{"formula": "Pd8AlP2", "sg": "C2/m, monoclinic", "xc": "r²SCAN", "bare conduction-electron plasma energy E_p [eV]": 3.93, "lowest of the three principal unscreened plasma energies [eV]": 3.57, "ħω of the lowest plasmon [eV]": 17.80, "plasmonic FOM (−Re ε/Im ε) at 633 nm": 0.24, "solar absorptance α_s (opaque) [%]": 39, "luminous transmittance of a 10 nm thick film [%]": 27}
{"formula": "Pt2RhSe6", "sg": "C2/m", "xc": "r2SCAN+rVV10", "bare conduction-electron plasma energy E_p [eV]": 3.10, "lowest of the three principal unscreened plasma energies [eV]": 2.49, "ħω of the lowest plasmon [eV]": 21.64, "solar absorptance α_s (opaque) [%]": 48, "luminous transmittance of a 10 nm thick film [%]": 21, "hyperbolic bandwidth [eV]": 0.00}